Simulation summary

SrMgAu2Si2 [P-3m1]
functional: PET-OMat-S (machine-learned potential)
bulk modulus: 70 GPa

Cs<sub>2</sub>AuH [R-3m]
functional: DD-PBE0
computed band gap: 3.52 eV